Calculated properties

- Ca2PtAl3 (R-3m): r2SCAN nearest neighbours (Pt–Al) 2.75 Å, nearest neighbours (Ca–Al) 3.20 Å
- Li5WBr8 (Cmmm): r2SCAN+U nearest neighbours (W–Br) 2.63 Å, nearest neighbours (Li–Br) 2.65 Å